Simulation summary

1. C9H8CuN4O3 (P-1, no. 2): r2SCAN+rVV10 shortest O–H bond length 0.98 Å, shortest C–H bond length 1.08 Å, N–N nearest-neighbor distance 1.14 Å, shortest C–N bond length 1.15 Å, shortest C–O bond length 1.26 Å, C–C nearest-neighbor distance 1.38 Å
2. CoMn2Ti2S8 (cobalt manganese titanium sulfide) (C2/m, no. 12): DFT-r2SCAN shortest Ti–S bond length 2.35 Å, shortest Mn–S bond length 2.37 Å, shortest Co–S bond length 2.41 Å
3. H8Te2Tl (C2/m, no. 12): r2SCAN+rVV10 H–H nearest-neighbor distance 0.75 Å, Te–Te nearest-neighbor distance 2.87 Å, shortest Tl–H bond length 3.03 Å
4. CaFe4Ge6 (calcium iron germanide) (I-42m, no. 121): DFT-r2SCAN shortest Fe–Ge bond length 2.32 Å, shortest Ca–Ge bond length 3.09 Å
5. CrVSe3 (chromium vanadium selenide) (P21/m, no. 11): DFT-r2SCAN shortest V–Se bond length 2.40 Å, shortest Cr–Se bond length 2.50 Å
6. La-Ir-Pt-Au compound La6Ir2PtAu3 (C2/m, no. 12): DFT-r2SCAN shortest La–Ir bond length 2.90 Å, shortest La–Pt bond length 2.98 Å, shortest La–Au bond length 3.13 Å
7. Ca-Y-Mg-In compound CaYMgIn (F-43m, no. 216): DFT-r2SCAN shortest Ca–In bond length 3.30 Å, shortest Ca–Mg bond length 3.30 Å, shortest Y–Mg bond length 3.30 Å
8. K2V3Br8 (potassium vanadium bromide) (C2/m, no. 12): r2SCAN+U+rVV10 shortest V–Br bond length 2.63 Å, shortest K–Br bond length 3.17 Å
9. Li5NpO6 (lithium neptunium oxide) (C2/m, no. 12): DFT-r2SCAN shortest Np–O bond length 1.97 Å, shortest Li–O bond length 2.10 Å
10. SrAg2MgCl6 (R3): r2SCAN+rVV10 shortest Mg–Cl bond length 2.51 Å, shortest Ag–Cl bond length 2.63 Å, shortest Sr–Cl bond length 2.84 Å
11. ScNb2O6 (scandium niobium oxide) (P21/c, no. 14): DFT-r2SCAN shortest Nb–O bond length 1.92 Å, shortest Sc–O bond length 2.08 Å
12. La-Ag-Al compound La2Ag3Al5 (P-4m2, no. 115): DFT-r2SCAN shortest Ag–Al bond length 2.52 Å, Al–Al nearest-neighbor distance 2.67 Å, Ag–Ag nearest-neighbor distance 2.70 Å, shortest La–Al bond length 3.31 Å
13. Ag-Zn compound Ag4Zn (I4/m, no. 87): DFT-r2SCAN Ag–Ag nearest-neighbor distance 2.84 Å, shortest Ag–Zn bond length 2.84 Å
14. In3Se (indium selenide) (Imm2, no. 44): r2SCAN+rVV10 shortest In–Se bond length 2.84 Å
15. NaLiRuCl6 (sodium lithium ruthenium chloride) (P-31c, no. 163): DFT-r2SCAN shortest Ru–Cl bond length 2.34 Å, shortest Li–Cl bond length 2.53 Å, shortest Na–Cl bond length 2.81 Å
16. Ba4Nb2O9 (barium niobium oxide) (P63/m, no. 176): DFT-r2SCAN shortest Nb–O bond length 1.89 Å, shortest Ba–O bond length 2.63 Å